First-principles data

* alpha-beryllium sulfate: DFT-r2SCAN unit cell volume 139.4 Å³, number of atoms in the cell 12
* Ti2BiAs (space group P63/mmc): DFT-r2SCAN unit cell volume (8 atoms) 159.4 Å³, volume per atom 19.92 Å³
* Li2WO4 (space group R-3): DFT-r2SCAN unit cell volume (hexagonal axes) 1706 Å³, number of formula units Z 18
* PbFCl-type SrFBr: PBE+D3(BJ) unit cell volume (6 atoms) 132.2 Å³, volume per atom 22.03 Å³
* MgLaYO4 (space group I4mm): DFT-r2SCAN unit cell volume (Z = 2) 178.4 Å³
* CsKLi4Se2S (space group P4/nmm): DFT-HSE06 unit cell volume (18 atoms) 417.4 Å³
* barium bismuthate (BaBiO3) (space group Pm-3m): revTPSS unit cell volume 84.28 Å³, number of atoms in the cell 5, volume per atom 16.86 Å³
* Cr2Ge (space group C2/m): DFT-r2SCAN unit cell volume 176.8 Å³, number of atoms in the cell 12